DFT results

* As2TeS2 in Cm: hybrid DFT (HSE06) calculated direct gap Eg^dir 1.46 eV, bandgap calculated with spin–orbit coupling (SOC) 0.88 eV
* Mg2Sn2(TeO4)(SO4)5 in P1: r2SCANh calculated direct gap Eg^dir 4.32 eV, bandgap calculated with spin–orbit coupling (SOC) 4.32 eV, mass density 3.38 g/cm3, decomposition energy ΔEd (compound minus competing phases) 42 meV atom⁻¹